Cu3Se2O6F2 (space group #12) was studied in r2SCAN+U+rVV10 (remark: not an altermagnet), where its transport spin polarization for the optimal current direction equals 0.00 %, its maximum altermagnetic splitting ΔE_max equals 0.00 eV and its average AM spin splitting equals 0.000 eV.

Within PET-MAD-S 1.6 (machine-learned potential), Al3In2AsP4 (space group #160) is found to have an atomic volume of 23 Å³/atom.

Within r2SCAN, Ir2Ce3B2N3 (space group #139) is found to have an atomic volume of 14 Å³/atom.

Within SevenNet-0+D3(BJ) (machine-learned potential), PbGa2Br6 (space group #146) (remark: without LO-TO splitting) is found to have a highest Γ-point phonon frequency of 259 1/cm.